Simulation summary

We ran r²SCAN+rVV10 on Cl6NbOZn2 (C2/m) and found that its ρ_calc is 3.37 g/cm3 and its cohesive energy is 3.77 eV atom⁻¹.

When β-silicon carbide is calculated with PBEsol0, the theoretical bandgap energy is 2.94 eV. As measured, SiC (F-43m) has a band gap of 2.3 eV (3C, indirect).

We ran DFT (r2SCAN) on the V_Ag⁰ defect in AgLi3O2 (Ibam) and found that its vacancy-induced change in total magnetic moment is 0.00 μB.

We ran r²SCAN+rVV10 on In11Ta4F24 (P-1) and found that its ρ_calc is 5.79 g/cm3, its E_hull (compound itself excluded from the hull) is 31 meV per atom, its cohesive energy is 4.70 eV atom⁻¹ and its Fermi-level density of states is 0.08 per eV per atom.